First-principles data

Calculations on Zn4Pt2Ba (I4/mmm) with hybrid DFT (HSE06) yield a stiffness matrix element C33 of 242.2 GPa, a stiffness matrix element C44 of 31.78 GPa, a Poisson's ratio from the Hill-averaged bulk and shear moduli of 0.321, a speed of sound (longitudinal, polycrystalline) of 3.789 km/s, a vt (polycrystal) of 1.945 km/s and a Debye temperature from elastic constants of 248.5 K.
With DFT (r2SCAN), we obtain for AlHf4C3 (P63/mmc) a lattice parameter a of 3.287 Å and a c of 24.91 Å.
Calculations on Hf5Zn3 (P4/mmm) with DFT (r2SCAN) yield a bulk modulus B of 120 GPa.
Calculations on CaAg2IrF8 (P2/m) with DFT (r2SCAN) yield an average QTAIM atomic volume of Ag of 18.6 Å3, an average QTAIM atomic volume of Ca of 12.2 Å3, an average QTAIM atomic volume of Ir of 12.7 Å3 and an average QTAIM atomic volume of F of 13.1 Å3.
Calculations on Zn3ZrHf2 (P4/mmm) with DFT (r2SCAN) yield an absolute value of eQV_zz/h at the zirconium nucleus of 2.52 MHz and a maximum zirconium nuclear quadrupole resonance (NQR) frequency of 0.756 MHz.
Calculations on GaMo2N (P63/mmc) with DFT (r2SCAN) yield a mean atomic volume of 12.7 A^3/atom.
With r²SCAN+rVV10, we obtain for germanium phosphide (GeP) (R-3m) (at 300 kelvin) a frequency at which the normalised accumulated lattice thermal conductivity for 100 nm crystallites reaches 50% of 102 1/cm and a frequency at which the normalised accumulated lattice thermal conductivity for 100 nm crystallites reaches 90% of 163 1/cm.
With DFT (r2SCAN), we obtain for Nb3HfCa3N8 (R-3m) a R at λ = 450 nm of 38 %, a R at λ = 550 nm of 33 %, a R at λ = 633 nm of 26 % and a R at λ = 650 nm of 25 %.
With DFT (r2SCAN), we obtain for Ce2Cs2O5 (C2/m) a principal EFG component Vzz at the Cs site of -9.31 ×10²¹ V/m², an electric field gradient asymmetry η at the cesium nucleus of 0.93, an absolute value of eQV_zz/h at the cesium nucleus of 0.772 MHz, a maximum cesium nuclear quadrupole resonance (NQR) frequency of 0.150 MHz, a principal EFG component Vzz at the Ce site of 15.8 ×10²¹ V/m² and an electric field gradient asymmetry η at the cerium nucleus of 0.18.
With DFT (r2SCAN), we obtain for a neutral vanadium vacancy in VSiP (C2/m) (V-rich) an E_form of 3.24 eV.
Calculations on ZnKB3O6 (P-1) with DFT (r2SCAN) yield a rate of change of the top mode's frequency with pressure of 3.8 cm-1/GPa, a Grüneisen constant of the highest-frequency vibration of 0.08 and an elastic bulk modulus of 32 GPa.
Calculations on Tl3ErBr6 (C2) with hybrid DFT (HSE06) (remark: 4f levels left out) yield a theoretical energy band gap of 3.87 eV.